Simulation summary

Compound	Symmetry	Case	Theory	Result
WPt14Cu	P4/mmm	-	r2SCAN	ε″ (interband, 0.5 eV) 161; ε″ (interband, 0.75 eV) 88; ε″ (interband, 1 eV) 74; ε″ (interband, 1.25 eV) 69; ε″ (interband, 1.5 eV) 53; ε″ (interband, 2 eV) 28
MoMnAs2	Pmn2_1	-	r2SCAN	minimum Mn–As interatomic distance 2.48 Å; minimum Mo–As interatomic distance 2.48 Å
NbSe2Br2	C2/m	at T = 600 K	r2SCAN+rVV10	κL,a 1.9 W m⁻¹ K⁻¹; phonon thermal conductivity along b 2.9 W m⁻¹ K⁻¹; phonon thermal conductivity parallel to c 0.62 W m⁻¹ K⁻¹
Mn2FeSi	I4/mmm	-	r2SCAN	reflectivity at 450 nm 52 %; reflectivity at 550 nm 51 %; reflectivity at 633 nm 51 %; reflectivity at 650 nm 50 %